Computed values

Ti2AlAg2S6 in C2/m, No. 12; r2SCAN; avg. Bader vol. (Ag) 20.9 Å^3; avg. Bader vol. (Al) 4.6 Å^3; avg. Bader vol. (Ti) 9.2 Å^3; avg. Bader vol. (S) 25.2 Å^3
wesselsite (CuSrSi4O10); r2SCAN+U; avg. Bader vol. (Sr) 16.9 Å^3; avg. Bader vol. (Cu) 13.6 Å^3; avg. Bader vol. (Si) 2.7 Å^3; avg. Bader vol. (O) 17.1 Å^3
SnRh2Ti2 in P4/mbm, No. 127; r2SCAN; avg. Bader vol. (Ti) 9.9 Å^3; avg. Bader vol. (Rh) 20.1 Å^3; avg. Bader vol. (Sn) 21.6 Å^3
C19H12Cl2N2O4 in P-1, No. 2; r2SCAN+rVV10; avg. Bader vol. (C) 10.1 Å^3; avg. Bader vol. (H) 5.8 Å^3; avg. Bader vol. (O) 16.1 Å^3; avg. Bader vol. (N) 11.3 Å^3; avg. Bader vol. (Cl) 30.4 Å^3
Fe2SrTlBr8 in P1, No. 1; r2SCAN+U+rVV10; avg. Bader vol. (Tl) 34.5 Å^3; avg. Bader vol. (Sr) 19.9 Å^3; avg. Bader vol. (Fe) 13.4 Å^3; avg. Bader vol. (Br) 39.3 Å^3
Pd5RhSc4 in C2/m, No. 12; r2SCAN; avg. Bader vol. (Sc) 10.3 Å^3; avg. Bader vol. (Rh) 21.4 Å^3; avg. Bader vol. (Pd) 20.9 Å^3
Ac2SF4 in R-3m, No. 166; r2SCAN; avg. Bader vol. (Ac) 21.1 Å^3; avg. Bader vol. (S) 31.0 Å^3; avg. Bader vol. (F) 12.9 Å^3
Re6Ba4O19 in I23, No. 197; r2SCAN; avg. Bader vol. (Ba) 24.1 Å^3; avg. Bader vol. (Re) 10.0 Å^3; avg. Bader vol. (O) 13.3 Å^3
C12H9ClN2O4 in P-1, No. 2; r2SCAN+rVV10; avg. Bader vol. (C) 9.9 Å^3; avg. Bader vol. (H) 5.5 Å^3; avg. Bader vol. (O) 16.7 Å^3; avg. Bader vol. (N) 14.3 Å^3; avg. Bader vol. (Cl) 5.5 Å^3
TlPdGd in P-62m, No. 189; r2SCAN; avg. Bader vol. (Gd) 18.4 Å^3; avg. Bader vol. (Pd) 23.6 Å^3; avg. Bader vol. (Tl) 25.9 Å^3
TlTeF5 in Pnma, No. 62; r2SCAN+rVV10; avg. Bader vol. (Tl) 27.1 Å^3; avg. Bader vol. (Te) 15.5 Å^3; avg. Bader vol. (F) 14.6 Å^3
Cs4TlCl6 in R-3; r2SCAN+rVV10; avg. Bader vol. (Cs) 38.3 Å^3; avg. Bader vol. (Tl) 23.2 Å^3; avg. Bader vol. (Cl) 35.0 Å^3
Sr2CrO4 in Pna21; r2SCAN+U; avg. Bader vol. (Sr) 17.0 Å^3; avg. Bader vol. (Cr) 8.1 Å^3; avg. Bader vol. (O) 15.5 Å^3
C14H11F2N3S in P-1, No. 2; r2SCAN+rVV10; avg. Bader vol. (C) 9.2 Å^3; avg. Bader vol. (H) 6.1 Å^3; avg. Bader vol. (N) 17.7 Å^3; avg. Bader vol. (S) 24.8 Å^3; avg. Bader vol. (F) 15.2 Å^3
Pt9Sc2Ba in R-3m, No. 166; r2SCAN; avg. Bader vol. (Ba) 21.3 Å^3; avg. Bader vol. (Sc) 11.4 Å^3; avg. Bader vol. (Pt) 19.5 Å^3
NiLi2P2O7 in P21, No. 4; r2SCAN+U; avg. Bader vol. (Li) 3.3 Å^3; avg. Bader vol. (Ni) 9.0 Å^3; avg. Bader vol. (P) 2.8 Å^3; avg. Bader vol. (O) 16.0 Å^3
Ti2Zr3Pb5O15 in R3m, No. 160; r2SCAN; avg. Bader vol. (Pb) 20.7 Å^3; avg. Bader vol. (Zr) 10.0 Å^3; avg. Bader vol. (Ti) 7.1 Å^3; avg. Bader vol. (O) 13.2 Å^3
SnY6Te5 in C2/m, No. 12; r2SCAN+rVV10; avg. Bader vol. (Y) 17.3 Å^3; avg. Bader vol. (Sn) 41.8 Å^3; avg. Bader vol. (Te) 41.0 Å^3
SrPdGa in P63/mmc; r2SCAN; avg. Bader vol. (Sr) 20.0 Å^3; avg. Bader vol. (Pd) 30.2 Å^3; avg. Bader vol. (Ga) 23.5 Å^3
Ni3Y3Si in C2/m, No. 12; r2SCAN; avg. Bader vol. (Y) 16.7 Å^3; avg. Bader vol. (Ni) 21.7 Å^3; avg. Bader vol. (Si) 18.6 Å^3
PtPdMo3N in P213, No. 198; r2SCAN; avg. Bader vol. (Mo) 12.8 Å^3; avg. Bader vol. (Pd) 14.9 Å^3; avg. Bader vol. (Pt) 17.7 Å^3; avg. Bader vol. (N) 8.8 Å^3
GaK4Br7 in C2, No. 5; r2SCAN+rVV10; avg. Bader vol. (K) 22.3 Å^3; avg. Bader vol. (Ga) 12.2 Å^3; avg. Bader vol. (Br) 42.1 Å^3
FeBa3F9 in Pnma, No. 62; r2SCAN+U; avg. Bader vol. (Ba) 23.7 Å^3; avg. Bader vol. (Fe) 7.1 Å^3; avg. Bader vol. (F) 15.2 Å^3
KTlZnCl6 in P312; r2SCAN+rVV10; avg. Bader vol. (K) 21.6 Å^3; avg. Bader vol. (Tl) 17.7 Å^3; avg. Bader vol. (Zn) 10.3 Å^3; avg. Bader vol. (Cl) 32.2 Å^3